{"compound": "ordered GeSe₀.₅S₀.₅", "space_group": "#11", "system": "neutral Se vacancy defect, at the Se-rich extreme", "method": "r2SCAN+rVV10", "unrelaxed formation energy [eV]": 2.82, "change of net moment [μB]": 0.0}
{"compound": "F₂Mg", "space_group": "#60", "system": "neutral F vacancy defect, at the F-rich extreme", "method": "r2SCAN", "unrelaxed formation energy [eV]": 7.30, "change of net moment [μB]": 1}
{"compound": "BaZnP2O7", "space_group": "P-1", "system": "neutral O vacancy, site 2i at 0.22 0.52 0.75, O-rich", "method": "r2SCAN", "unrelaxed formation energy [eV]": 4.71, "change of net moment [μB]": 0.0}
{"compound": "Ga7BN8", "space_group": "Cm", "system": "neutral Ga vacancy, site 4b at 0.34 0.24 0.17, Ga-rich", "method": "r2SCAN", "unrelaxed formation energy [eV]": 7.42, "change of net moment [μB]": 1}